First-principles data

CrOs2Ru2 [P63/mmc] by DFT (r2SCAN) -> cell volume 137.1 Å³, number of formula units Z 2, volume per atom 13.71 Å³
magnesium metal [Im-3m] by PET-OMat-S (machine-learned potential) -> unit cell volume 45.29 Å³, number of atoms in the cell 2
Pt5Ta [C2/m] by DFT-PBEsol -> unit cell volume 183.3 Å³, number of atoms in the cell 12
AlCu2InS4 [I-4] by DFT (r2SCAN) -> volume of the unit cell 315.8 Å³, number of formula units Z 2